First-principles data

Compound, Symmetry, Functional, "abs. cross section per particle volume (small sphere in water, 400–700 nm) [μm²/μm³]", "abs. cross section per particle volume (small sphere in water, 700–1350 nm) [μm²/μm³]"
Sc3Ge2, "R-3, #148", r2SCAN meta-GGA, 17, 5.1
Mg2RhIn, "P63/mmc, #194", r2SCAN meta-GGA, 25, 7.1
Sr2Cu3AgGe4, "P-4m2, #115", r2SCAN meta-GGA, 31, 4.5
Mg3Cu4Al2, "C2/m, #12", r2SCAN meta-GGA, 19, 2.4